Calculated properties

Compound & Symmetry & Method & Magnitude of the valence-band spin splitting [meV] & Valence-band spin-splitting strength α$_{v}$ [eV Å] & SOC-induced conduction-band spin splitting [meV] & Spin-splitting coefficient α$_{CB}$ [eV Å] \\
\hline
KBe$_{2}$PH$_{2}$ & #63 & r2SCAN + SOC & 0.00 & 0.00 & 0.00 & 0.00 \\